Calculated properties

crystal  space group  case  functional  remark  result
LaMg7Cu5  Imm2  -  r2SCAN  -  Bader partial charge averaged over La sites 1.04 e; Bader partial charge averaged over Mg sites 1.24 e; Bader partial charge averaged over Cu sites -1.94 e
monoclinic C16H12N8PdPtS4  C2/m, No. 12  -  HSE06  -  calculated smallest direct gap 2.30 eV; calculated band gap in the presence of spin-orbit coupling 2.24 eV; calculated E_g^dir (with SOC) 2.28 eV
CdSn3Te4  P4/mmm  -  LDA  doubtful  DOS near E_F (about ±0.4 eV) 0.212 states/eV per atom
P63/mmc BN(0001) on R-3 ZnTiO3(0001)  -  -  r²SCAN+rVV10  -  ideal work of separation 0.542 J/m^2; minimum distance across the interface d_min 2.47 Å; interface dipole -1.13 eV
trigonal CsTlW2O8  P-3m1, No. 164  -  r2SCAN  -  average Bader volume of Cs 36.3 Å^3; average Bader volume of Tl 15.1 Å^3; average Bader volume of W 12.3 Å^3; average Bader volume of O 19.3 Å^3
orthorhombic PbIn2O5  Cmcm, No. 63  -  r²SCAN + spin-orbit coupling  -  magnitude of the valence-band spin splitting 0.00 meV; valence-band spin-splitting strength α_v 0.00 eV Å; spin splitting of the conduction band 0.00 meV; spin-splitting coefficient α_CB 0.00 eV Å
Pm-3m SrMnO3(100)/Fm-3m LaN(100)  -  -  r²SCAN+rVV10  -  ideal work of separation 4.73 J/m^2; minimum distance across the interface d_min 1.95 Å; interface dipole 3.19 eV
hexagonal Cs4Na2SbP  P-6m2, No. 187  -  HSE06  doubtful  harmonic average of the effective mass of holes over crystal directions 0.868 m₀
tetragonal Mg2GaSn  I4/mmm, No. 139  same cell size and shape as Mg2AlSn  HSE06  -  calculated band gap 0.00 eV
Ba2PbO3  P-1  at 300 K  r2SCAN  -  median group velocity v_g of the heat carriers in the most thermally resistive direction 0.98 km/s; median lifetime of heat-carrying phonons along the direction of lowest thermal conductivity 14 ps
tetragonal Sc5AuIn4  P4/mmm, No. 123  -  r2SCAN  -  modulus of rigidity (G) 31.6 GPa; elastic modulus 83.2 GPa; ν 0.31; theoretical density 6.70 g/cm^3; bulk modulus 74.3 GPa; universal anisotropy index A^U 3.4
NbMnNi2  P4/mmm  -  r2SCAN  -  real dielectric function ε_1(633 nm) 10; imaginary part of the dielectric function at 633 nm 37
trigonal FrV2SbO8  P-3, No. 147  -  r2SCAN  -  average Bader volume of Fr 40.3 Å^3; average Bader volume of V 7.8 Å^3; average Bader volume of Sb 8.7 Å^3; average Bader volume of O 17.4 Å^3
monoclinic Ag2ZnGeSe2Te2  C2, No. 5  -  r²SCAN+SOC  -  E_f -0.27 eV per atom
alpha-Bi2O3  P21/c  +0.8% biaxial strain in the (001) plane  r2SCAN  -  E_strained − E_unstrained 0.714 meV atom⁻¹; average of the two in-plane principal stresses (tension taken as positive) 0.836 GPa
C10H10N4O  Cc  -  r²SCAN+rVV10  -  energy above the convex hull 303 meV atom⁻¹; cohesion energy 4.90 eV per atom; theoretical density 1.44 g/cm^3
K2MgZrMo4O16  C2/m  -  r2SCAN  -  energy above the convex hull 1 meV atom⁻¹; cohesion energy 5.68 eV per atom; theoretical density 3.34 g/cm^3
R-3m HgIn(11-20) on Im-3m Mo(110)  -  -  r²SCAN+rVV10  -  ideal work of separation 2.73 J/m^2; minimum distance across the interface d_min 2.86 Å; CPD -0.56 eV
tetragonal Ba2ScO3F  I4mm, No. 107  V_F  r²SCAN with HSE06 band edges  -  luminescence band width at 300 K for capture of a hole by the defect with charge 0 0.52 eV
amorphous AlBSiOxNy (Al:B:Si = 46:30:24, O:N = 64:36)  -  -  r²SCAN+rVV10  a learned potential made the glass  density (d) 2.698 g/cm^3; Young's modulus E 132.836 GPa; ⟨CN_cation⟩ 3.855; average bond length 1.701 Å; formation energy per atom (E_form) -2.226 eV per atom
tetragonal SrRhCuSi2  I-4m2, No. 119  -  r2SCAN  -  interband part of Im ε(ω) at a photon energy of 3 eV 8.5; interband part of Im ε(ω) at a photon energy of 5 eV 6.2
triclinic AgInSn  P1, No. 1  -  r2SCAN  -  real dielectric function ε_1(633 nm) -23; imaginary part of the dielectric function at 633 nm 27
monoclinic Co5Ni  Cm, No. 8  -  r2SCAN  metallic, and in good metals electrons carry most of the heat  Pugh's ratio B/G 2.49; longitudinal speed of sound 6.13 km/s; transverse acoustic velocity 3.13 km/s; mean sound velocity v_m 3.51 km/s; Debye temperature θ_D 475 K; amorphous limit of the lattice thermal conductivity 1.4 W/(m·K)
hexagonal LaCuAgZn3  P-6m2, No. 187  -  r2SCAN  -  real dielectric function ε_1(633 nm) -5.6; imaginary part of the dielectric function at 633 nm 15